{"formula": "Si(111) [Fd-3m] covered by SrCaSi(100) [Pnma]", "xc": "r²SCAN+rVV10", "minimum atom–atom distance between film and substrate [angstrom]": 2.51}
{"formula": "cubic Gd3Ga5O12", "sg": "No. 230", "xc": "r2SCAN", "magnetic moment [μB per atom]": 0.00}